Computed values

PBE+D3(BJ) run on Ta2NbMoSe8 (space group P3m1) finished: unit-cell volume (12 atoms) = 250.7 Å³